DFT results

1. tetragonal uranium oxytelluride (UOTe) (P4/nmm): r2SCAN states at Fermi level with spin-orbit coupling 0.17 per eV per atom
2. orthorhombic Mo₃Nb₃W₂ (Immm): r2SCAN states at Fermi level with spin-orbit coupling 0.48 per eV per atom
3. SnRuSe (P21/c): r2SCAN states at Fermi level with spin-orbit coupling 0.68 per eV per atom
4. tetragonal AsGeHf (P4/nmm): r2SCAN states at Fermi level with spin-orbit coupling 0.31 per eV per atom
5. Ba7Au5 (C2/m): r2SCAN states at Fermi level with spin-orbit coupling 0.62 per eV per atom
6. TiTeS (P3m1): r2SCAN+rVV10 states at Fermi level with spin-orbit coupling 0.34 per eV per atom
7. BiFeSbO6 (P312): r2SCAN+U states at Fermi level with spin-orbit coupling 0.14 per eV per atom
8. VNi12Sb3 (P4/mmm): r2SCAN states at Fermi level with spin-orbit coupling 0.77 per eV per atom
9. rhombohedral NSe₃Te₄Y₈ (R3̄m): r2SCAN+rVV10 states at Fermi level with spin-orbit coupling 0.38 per eV per atom
10. Hf4AlC2O (P-6m2): r2SCAN states at Fermi level with spin-orbit coupling 0.28 per eV per atom, cohesive energy with spin-orbit coupling 7.05 eV/atom
11. monoclinic Fe₂Ni₅Pt₂ (C2/m): r2SCAN states at Fermi level with spin-orbit coupling 0.76 per eV per atom, cohesive energy with spin-orbit coupling 4.79 eV/atom
12. orthorhombic Sc₃Te (Pnma): r2SCAN states at Fermi level with spin-orbit coupling 0.39 per eV per atom
13. orthorhombic At₂ClZr (Cmcm): r2SCAN+rVV10 states at Fermi level with spin-orbit coupling 0.26 per eV per atom
14. tetragonal Pt₆RhW (I4/mmm): r2SCAN states at Fermi level with spin-orbit coupling 1.01 per eV per atom, cohesive energy with spin-orbit coupling 5.66 eV/atom
15. orthorhombic AlPt₂Sr₂Zn (Ibam): r2SCAN states at Fermi level with spin-orbit coupling 0.42 per eV per atom
16. B2 IrY: r2SCAN states at Fermi level with spin-orbit coupling 0.27 per eV per atom, cohesive energy with spin-orbit coupling 6.07 eV/atom
17. orthorhombic FeIr₄Mn₃ (Pmmm): r2SCAN states at Fermi level with spin-orbit coupling 0.66 per eV per atom, cohesive energy with spin-orbit coupling 5.36 eV/atom
18. orthorhombic Ni₂PtS₄ (Imma): r2SCAN states at Fermi level with spin-orbit coupling 0.35 per eV per atom, cohesive energy with spin-orbit coupling 4.19 eV/atom
19. monoclinic Ag₇In₂Sn₂ (C2/m): r2SCAN states at Fermi level with spin-orbit coupling 0.33 per eV per atom
20. Co2Sb3Te (Pm): r2SCAN states at Fermi level with spin-orbit coupling 0.23 per eV per atom
21. tetragonal CoInPt₆ (P4/mmm): r2SCAN states at Fermi level with spin-orbit coupling 0.83 per eV per atom
22. orthorhombic ReSiV₂ (Ama2): r2SCAN states at Fermi level with spin-orbit coupling 0.51 per eV per atom
23. orthorhombic Cu₃Hf₂Sc₃ (Immm): r2SCAN states at Fermi level with spin-orbit coupling 0.91 per eV per atom, cohesive energy with spin-orbit coupling 4.62 eV/atom
24. tetragonal Ca₂Ga₃Ir₄Zn (P4̄m2): r2SCAN states at Fermi level with spin-orbit coupling 0.37 per eV per atom